Computed values

Compound, Space group, System, Functional, Remark, Result
spinel WNa2O4, -, "temperature: 600, carriers: electrons, doping: 19", r2SCAN+U, -, mobility of electrons at 600 K by AMSET along the second-best axis 0.0 cm²/(V s); share of polar phonons in the pure crystal's scattering of electrons at 600 K 77 %; rate at which polar phonons scatter electrons in the pure crystal at 600 K 145.4 per ps; mobility with 10¹⁹ electrons per cm³ at 600 K by AMSET 0.0 cm²/(V s); conductivity with 10¹⁹ electrons per cm³ at 600 K by AMSET 0.00 S/cm; peak power factor with electrons at 600 K by AMSET along the best axis 1.0 μW/(cm K²)
GaNi7Sb2As2, "I4/mmm, tetragonal", -, DFT (r2SCAN), "metallic, and in good metals electrons carry most of the heat", bulk over shear modulus 2.28; longitudinal sound speed 5.05 km/s; transverse sound speed 2.66 km/s; mean sound speed 2.97 km/s; Debye temperature 357 K; minimum lattice thermal conductivity 0.94 W/(m K)
PdNa2IBr6, "P1, triclinic", -, r2SCAN+rVV10, -, calculated least direct gap 0.70 eV; calculated band gap with spin-orbit coupling 0.52 eV
BiGa2AlO6, C2/c, -, DFT (r2SCAN), -, distance to the next valence band 0.40 eV
Ta4V2C3As3, C2/c, -, DFT (r2SCAN), -, "electrons per atom (filled shells, Ta 5d) 3.9; electrons per atom (filled shells, V 3d) 3.9; band centre from the Fermi level (filled shells, V 3d) -2.71 eV; electrons per atom (filled shells, C 2p) 3.3; band centre from the Fermi level (filled shells, C 2p) -5.00 eV; electrons per atom (filled shells, As 4s) 1.5"
InAgK2Cl6, "P21/c, monoclinic", -, r2SCAN+rVV10, -, field gradient Vzz (K) -0.62 ×10²¹ V/m²; field gradient's asymmetry (K) 0.35; quadrupole coupling size (K) 0.909 MHz; highest NQR line (K) 0.464 MHz; field gradient Vzz (Ag) 1.24 ×10²¹ V/m²; field gradient's asymmetry (Ag) 0.64
ZrP2S6 (100), "P42/m, tetragonal", "terminated by P over 2 S, from the bulk band edges", DFT (r2SCAN), -, surface ionization energy 6.31 eV
rhombohedral TiBaO3, -, Ni_Ba center, r2SCAN with HSE06 band edges, -, transition level below conduction band (+2/+1) 3.20 eV; transition level above valence band (+1/0) 1.86 eV; transition level below conduction band (+1/0) 2.10 eV; transition level above valence band (0/-1) 3.04 eV; transition level below conduction band (0/-1) 0.92 eV
K2AcBiS4, P2/m, -, r2SCAN+rVV10, -, distance to the next valence band 0.35 eV
Fe2Si3, "P-3m1, trigonal", -, hybrid DFT (HSE06), -, calculated band gap 0.00 eV
La2InSi2, Pbam, -, DFT (r2SCAN), -, resistivity times mean free path along worst axis 65.9 ×10⁻¹⁶ Ω m²
Mg2Ba2As2O, "I4/mmm, tetragonal", -, hybrid DFT (HSE06), -, lowest optical phonon at the zone centre (negative if imaginary) 70.41 cm⁻¹